{"compound": "ScHf2NiIr2Al3", "space_group": "Amm2", "method": "r²SCAN", "elastic tensor component C11 [GPa]": 164, "elastic tensor component C12 [GPa]": 144, "elastic tensor component C13 [GPa]": 154, "elastic tensor component C22 [GPa]": 244, "elastic tensor component C23 [GPa]": 100, "elastic tensor component C33 [GPa]": 247}
{"compound": "ordered W₀.₅Mo₀.₅S₂", "space_group": "P6̄m2, No. 187", "system": "niobium-on-tungsten substitution, growth conditions most conducive to defect formation", "method": "r2SCAN+rVV10 with HSE06 band edges", "formation energy with the Fermi level at midgap [eV]": -0.24}
{"compound": "Pt₃S₂O₂Te₂", "space_group": "Cm, No. 8", "method": "PBEsol", "ρ [g/cm³]": 10.23, "average nearest-neighbour interatomic distance [Å]": 2.319, "lattice parameter along the a axis [Å]": 18.61, "lattice parameter b [Å]": 3.615, "unit-cell edge length c [Å]": 4.520, "lattice parameter β (conventional cell) [°]": 91.78}
{"compound": "ordered Sn₀.₁₂₅Ge₀.₅Si₀.₃₇₅(310) slab", "space_group": "P4̄3m, No. 215", "method": "r²SCAN", "specific surface energy [J/m²]": 1.21}